Task: estimate the r²SCAN result for NbCu3O4 [Pnma, orthorhombic].
Answer: bulk modulus B0 48 GPa

Task: estimate the r2SCAN+rVV10 result for Ge2As2Te5 [P-3m1, trigonal].
Answer: density-of-states mass of conduction electrons 0.36 m_0, Nc at 300 K 5.3e+18 per cm³, energy difference between the first and second conduction bands 0.06 eV, hole eff. mass 0.20 m_0, hole density-of-states effective mass 0.76 m_0 and hole effective density of states (Nv) at 300 K 1.6e+19 per cm³

Q: What does r²SCAN give for CoY4 [Fdd2, orthorhombic]?
A: The average partial charge on yttrium by Bader partitioning is 0.72 e and the average partial charge on cobalt by Bader partitioning is -2.87 e.

Q: What does HSE give for MoInSr2O6 [P21/c, monoclinic]?
A: The optical dielectric constant is 4.44, the n is 2.11, the double refraction is 0.014, the electronic zero-frequency reflectivity R(0) is 0.127 and the αel is 16.9 Å³ per formula unit.

Task: estimate the r2SCAN+U+rVV10 result for Ni3Cs8O8 [C2/m, monoclinic].
Answer: stiffness matrix element C46 0.5 GPa

Task: estimate the vdW-DF2 result for a neutral P vacancy (4-fold site) in Ca2ScRh7P3 [I-4m2] (26-atom cell, from the pure elements) (remark: doubtful: it includes the strain energy of another functional's geometry).
Answer: energy of formation 0.94 eV

Task: estimate the r2SCAN+rVV10 result for MnCuBaTe3 [Cmcm, orthorhombic].
Answer: ωp 1.93 eV, square root of the mean-square Fermi velocity 2.88 ×10⁵ m/s, electrical resistivity times electron MFP 40.0 ×10⁻¹⁶ Ω m², lowest Drude plasma frequency 1.64 eV, maximum plasma frequency 2.08 eV and ρ × λ (best axis) 34.6 ×10⁻¹⁶ Ω m²

Task: estimate the r²SCAN result for La2Pd4Al3 [Cmce].
Answer: small-sphere absorption in water over the 400–700 nm range 19 μm²/μm³ and small-sphere absorption in water over the 700–1350 nm range 5.5 μm²/μm³